| Compound | Symmetry | System | Theory | Remark | Result |
|---|---|---|---|---|---|
| La2AgIn3 | Cm, monoclinic | - | DFT-r2SCAN | - | bulk modulus 59 GPa |
| Ca2MnVO6 | P2_1/m, monoclinic | - | DFT-HSE06 | - | computed least direct gap 2.04 eV |
| SmRh2B2C | I4/mmm, tetragonal | - | DFT-r2SCAN | - | colour CIELAB (L*) 75; colour CIELAB (a*) 0.00; colour CIELAB (b*) -3; colour CIELAB (C*) 3 |
| Ni6SnSi | P4/mmm | - | DFT-r2SCAN | - | magnetic moment 0.0 μB/atom |
| LiYH4 | P2/c, monoclinic | - | DFT-HSE06 | - | computed band gap 2.5 eV |
| AcAlMoO6 | P312, trigonal | - | DFT-r2SCAN | - | computed band gap 2.5 eV |
| Ba6Y2W3O18 | R-3m, rhombohedral | at T = 300 K | DFT-r2SCAN | - | cubic forces at classical thermal displacements percent of harmonic 16; four phonon percent of heat carrying phonons scattering 15; tunnelling percent of conductivity 25 |
| SrNiZn2 | Cmcm | - | DFT-r2SCAN | metallic, and in good metals electrons carry most of the heat | bulk over shear modulus 2.11; longitudinal sound speed 3.84 km/s; transverse sound speed 2.07 km/s; mean sound speed 2.31 km/s; Debye temperature 254 K; minimum lattice thermal conductivity 0.60 W/(m K) |
| Pd4Mg3Al | Im-3m, cubic | - | EAM (force field) | - | highest zone-centre vibration of the computed cell 337.7 cm⁻¹; energy of mixing from PdAl and PdMg in the Pm-3m structure 1.107 meV/atom |
| SrMg9Ag2 | I41/amd | - | DFT-r2SCAN | - | formation energy -0.1 eV/atom |
| Ga2Te2S | Imm2, orthorhombic | free carriers (electrons) | r²SCAN + SOC | - | Seebeck coefficient at 300 K (doping 1e+18 per cm³) -441 μV/K; Seebeck coefficient at 300 K (doping 1e+19 per cm³) -249 μV/K; Seebeck coefficient at 300 K (doping 1e+20 per cm³) -102 μV/K; Seebeck coefficient at 300 K (doping 1e+21 per cm³) -54 μV/K |
| Cs2S2O3·H2O | C2/m, monoclinic | - | DFT-r2SCAN | - | formation energy -1.5 eV/atom |
| Nb5S2 | P-1 | neutral C interstitial, 28-atom cell | DFT-HSE06 | - | density of states within about 0.4 eV of the Fermi level 0.531 states/eV per atom |
| MnTaS4 | P2/m | - | r²SCAN+rVV10 | - | elastic constant (C11) 127 GPa; elastic constant (C12) 22.9 GPa; elastic constant (C13) 13.9 GPa; elastic constant (C22) 128 GPa; elastic constant (C23) 11.5 GPa; elastic constant (C33) 39.3 GPa |
| HgW2Te4 | R-3m | - | HSE06+D3 | - | formation energy -0.1 eV/atom |
| C16H6O8Pb2 | C2/m, monoclinic | free carriers (electrons) | HSE06 + SOC | - | Seebeck coefficient at 600 K (doping 1e+18 per cm³) -621 μV/K; Seebeck coefficient at 600 K (doping 1e+19 per cm³) -423 μV/K; Seebeck coefficient at 600 K (doping 1e+20 per cm³) -228 μV/K; Seebeck coefficient at 600 K (doping 1e+21 per cm³) -78 μV/K |